Computed values

| Formula | Space group | Case | Functional | Result |
|---|---|---|---|---|
| Sr2Pt3O8 | R-3m | at 600 K | r2SCAN meta-GGA | κ_L ∥ a (within one 100 nm grain) 7.4 W/m·K; single-grain lattice thermal conductivity κ_l (b axis, 100 nm grain) 7.4 W/m·K; grain-interior phonon thermal conductivity parallel to c at 100 nm grain size 3.6 W/m·K |
| Ba4SiGeO8 | Pmn21, #31 | at 4 GPa | r2SCAN meta-GGA | minimum optical phonon frequency ω_min at the Γ point (imaginary modes negative) 56.02 cm^-1 |